At the r2SCAN level, La2 Pt1 Rh3 Si4 [No. 72] shows a volume of the conventional unit cell of 706.4 Å³, a number of atoms in the cell of 40 and a volume per atom of 17.66 Å³.
At the r²SCAN+U level, Cu1 Li1 Mg5 Ni1 O8 [No. 71] shows a cell volume V (32 atoms) of 291.2 Å³.
At the r²SCAN+rVV10 level, In2 O5 P1 [No. 2] shows a cell volume V of 197.6 Å³ and a number of atoms in the cell of 16.
At the r2SCAN level, N5 Sc1 Ti4 [No. 71] shows a unit cell volume of 196.0 Å³, a number of formula units Z of 2 and a volume per atom of 9.800 Å³.
According to PBEsol, Al2PAs [P3m1] has a unit-cell volume of 259.9 Å³, a number of formula units Z of 3 and a volume per atom of 21.66 Å³.
At the r2SCAN level, Ag2 Li1 Sb1 Te4 [No. 121] shows a unit-cell volume of 532.5 Å³ and a number of formula units Z of 2.
According to PBE, Cd2 Pb2 S1 Se2 Te1 [No. 123] has a unit cell volume (8 atoms) of 221.3 Å³.
According to PBEsol, ordered Mg0.5Cd0.5B2 [No. 47] has a unit cell volume of 61.08 Å³, a number of atoms in the cell of 6 and a volume per atom of 10.18 Å³.
At the PBE0 level, cubic ZnTe shows a conventional cell volume of 231.8 Å³, a number of formula units Z of 4 and a volume per atom of 28.97 Å³.
At the r²SCAN+rVV10 level, Al1 Cd2 Li1 Te4 [No. 31] shows a volume of the conventional unit cell (Z = 2) of 513.4 Å³.
According to r²SCAN+SOC, Ag1 Au1 Sn4 [No. 123] has a unit cell volume of 152.2 Å³ and a number of atoms in the cell of 6.
According to HISS, Fe1 Ru1 Si1 Zr1 [No. 44] has a unit cell volume (8 atoms) of 109.4 Å³.
According to PBEsol, GdSi [Pnma] has a unit cell volume (Z = 4) of 172.7 Å³.
At the OFR2 level, Ni1 Se3 Sr1 [No. 186] shows a volume of the unit cell of 223.2 Å³ and a number of formula units Z of 2.
According to r2SCAN, Ac2 Ba1 O8 Si2 [No. 166] has a conventional cell volume (hexagonal axes, Z = 3) of 545.2 Å³.
According to rVV10, ordered Hf0.5Zr0.5Se2 [No. 12] has a unit cell volume (12 atoms) of 310.8 Å³.
According to PBEsol, rock salt VN [No. 225] has a unit cell volume (Z = 4) of 67.73 Å³.
According to r2SCAN, Ba2 Ge1 Sn3 Zn4 [No. 115] has a conventional cell volume of 246.6 Å³, a number of formula units Z of 1 and a volume per atom of 24.66 Å³.
According to PET-OMat-S (machine-learned potential), Nb1 Si2 Ta1 W2 [No. 42] has a volume of the unit cell (24 atoms) of 370.8 Å³.
At the PBEsol level, double perovskite La2CoPtO6 shows a unit cell volume (Z = 2) of 245.4 Å³.
At the HSE06 level, C3 In1 Lu1 N6 [No. 146] shows a volume of the unit cell (hexagonal axes) of 488.2 Å³ and a number of formula units Z of 3.
According to PBEsol, C8 Co5 [No. 216] has a volume of the unit cell (Z = 4) of 559.3 Å³.
At the PBE level, Lu1 S1 Se1 Tl1 [No. 160] (remark: doubtful) shows a volume of the conventional unit cell (hexagonal axes, Z = 3) of 323.3 Å³ and a volume per atom of 26.94 Å³.
According to optB86b-vdW, Br2 Pd1 Se6 [No. 2] has a cell volume V (Z = 1) of 236.1 Å³.
According to r2SCAN, Pt3 Sr1 Tl2 [No. 191] has a volume of the conventional unit cell of 130.3 Å³ and a number of atoms in the cell of 6.
According to SevenNet-l3i5 (machine-learned potential), Al4 Ir1 Ti1 [No. 65] has a unit cell volume of 217.3 Å³, a number of formula units Z of 2 and a volume per atom of 18.11 Å³.
According to N12, Hf1 Mg2 N4 Ti1 [No. 10] has a cell volume V (8 atoms) of 81.33 Å³.
According to r²SCAN, at 300 K with vibrations, wolframite InTaO4 [P2/c] has a unit cell volume of 146.2 Å³ and a number of atoms in the cell of 12.
According to PBEsol, Cd1 Mg2 O5 Zn2 [No. 160] has a cell volume (hexagonal axes, 30 atoms) of 378.2 Å³.
At the r2SCAN level, CoPdSi2 [Pmc21] shows a unit cell volume of 104.2 Å³ and a number of atoms in the cell of 8.
At the r²SCAN+D4 level, As4S4·2H2O [P1] shows a volume of the conventional unit cell (14 atoms) of 273.4 Å³.
According to r2SCAN, Ag3 Mg2 O6 Ta1 [No. 12] has a cell volume V of 308.6 Å³ and a number of formula units Z of 2.